First-principles data

Pd6Sb2P in P-62m / r2SCAN / electric field gradient (EFG) V_zz at antimony nuclei 9.40 ×10²¹ V/m² / Sb quadrupolar asymmetry parameter η_Q 0.00 / modulus of the antimony nuclear quadrupole coupling e²Qq/h 123 MHz / highest Sb NQR frequency 37.0 MHz / electric field gradient (EFG) V_zz at phosphorus nuclei -2.36 ×10²¹ V/m² / P quadrupolar asymmetry parameter η_Q 0.00
Ti5NbCo6 in Immm / r2SCAN / electric field gradient (EFG) V_zz at niobium nuclei -0.67 ×10²¹ V/m² / Nb quadrupolar asymmetry parameter η_Q 0.17 / modulus of the niobium nuclear quadrupole coupling e²Qq/h 5.21 MHz / highest Nb NQR frequency 0.867 MHz
FrCo2F6 in Imma / r2SCAN+U / electric field gradient (EFG) V_zz at francium nuclei -2.80 ×10²¹ V/m² / Fr quadrupolar asymmetry parameter η_Q 0.57
Rb2TlYCl6 in P21/c / r2SCAN+rVV10 / electric field gradient (EFG) V_zz at yttrium nuclei -0.88 ×10²¹ V/m² / Y quadrupolar asymmetry parameter η_Q 0.90
Sr4NiO6 in R-3c / r2SCAN+U / electric field gradient (EFG) V_zz at nickel nuclei -0.029 ×10²¹ V/m² / Ni quadrupolar asymmetry parameter η_Q 0.00 / modulus of the nickel nuclear quadrupole coupling e²Qq/h 0.114 MHz / highest Ni NQR frequency 0.057 MHz / electric field gradient (EFG) V_zz at oxygen nuclei 12.9 ×10²¹ V/m² / O quadrupolar asymmetry parameter η_Q 0.15
Ni8RhTe8 in Fm-3m / r2SCAN / electric field gradient (EFG) V_zz at nickel nuclei -4.44 ×10²¹ V/m² / Ni quadrupolar asymmetry parameter η_Q 0.00 / modulus of the nickel nuclear quadrupole coupling e²Qq/h 17.4 MHz / highest Ni NQR frequency 8.70 MHz / electric field gradient (EFG) V_zz at rhodium nuclei 0.00 ×10²¹ V/m²
Ba2Pd6InGe in C2/m / r2SCAN / electric field gradient (EFG) V_zz at barium nuclei 2.22 ×10²¹ V/m² / Ba quadrupolar asymmetry parameter η_Q 0.22 / modulus of the barium nuclear quadrupole coupling e²Qq/h 12.7 MHz / highest Ba NQR frequency 6.38 MHz / electric field gradient (EFG) V_zz at indium nuclei -25.1 ×10²¹ V/m² / In quadrupolar asymmetry parameter η_Q 0.15
La6Rh3Te in P2_1/m / r2SCAN / electric field gradient (EFG) V_zz at tellurium nuclei 5.20 ×10²¹ V/m² / Te quadrupolar asymmetry parameter η_Q 0.62
gamma-TiCu / r2SCAN / electric field gradient (EFG) V_zz at titanium nuclei 2.53 ×10²¹ V/m² / Ti quadrupolar asymmetry parameter η_Q 0.00 / modulus of the titanium nuclear quadrupole coupling e²Qq/h 15.1 MHz / highest Ti NQR frequency 3.24 MHz / electric field gradient (EFG) V_zz at copper nuclei -0.99 ×10²¹ V/m² / Cu quadrupolar asymmetry parameter η_Q 0.00
Sc4Pd2AuIn in R-3m / r2SCAN / electric field gradient (EFG) V_zz at palladium nuclei 0.60 ×10²¹ V/m² / Pd quadrupolar asymmetry parameter η_Q 0.00 / modulus of the palladium nuclear quadrupole coupling e²Qq/h 9.56 MHz / highest Pd NQR frequency 2.87 MHz / electric field gradient (EFG) V_zz at indium nuclei -3.64 ×10²¹ V/m² / In quadrupolar asymmetry parameter η_Q 0.00
Ag3FeBr6 in P2_1 / r2SCAN+U+rVV10 / electric field gradient (EFG) V_zz at iron nuclei -1.67 ×10²¹ V/m² / Fe quadrupolar asymmetry parameter η_Q 0.36
RbK2GaSb2 in Ibam / r2SCAN+rVV10 / electric field gradient (EFG) V_zz at antimony nuclei -23.3 ×10²¹ V/m² / Sb quadrupolar asymmetry parameter η_Q 0.52 / modulus of the antimony nuclear quadrupole coupling e²Qq/h 306 MHz / highest Sb NQR frequency 87.8 MHz
Cu3Au-type Mn3Ge / r2SCAN / electric field gradient (EFG) V_zz at manganese nuclei -5.78 ×10²¹ V/m² / Mn quadrupolar asymmetry parameter η_Q 0.10 / modulus of the manganese nuclear quadrupole coupling e²Qq/h 46.1 MHz / highest Mn NQR frequency 13.8 MHz / electric field gradient (EFG) V_zz at germanium nuclei 0.66 ×10²¹ V/m² / Ge quadrupolar asymmetry parameter η_Q 0.00
K2HfCl2F4 in C2/m / r2SCAN / electric field gradient (EFG) V_zz at fluorine nuclei 2.69 ×10²¹ V/m² / F quadrupolar asymmetry parameter η_Q 0.80
Fr2S2 in Immm / r2SCAN+rVV10 / electric field gradient (EFG) V_zz at francium nuclei -8.85 ×10²¹ V/m² / Fr quadrupolar asymmetry parameter η_Q 0.52 / electric field gradient (EFG) V_zz at sulfur nuclei 27.4 ×10²¹ V/m² / S quadrupolar asymmetry parameter η_Q 0.05 / modulus of the sulfur nuclear quadrupole coupling e²Qq/h 46.0 MHz / highest S NQR frequency 23.0 MHz
TiFe4Au in F-43m / r2SCAN / electric field gradient (EFG) V_zz at titanium nuclei 0.00 ×10²¹ V/m² / electric field gradient (EFG) V_zz at iron nuclei -7.64 ×10²¹ V/m² / Fe quadrupolar asymmetry parameter η_Q 0.00 / electric field gradient (EFG) V_zz at gold nuclei 0.00 ×10²¹ V/m²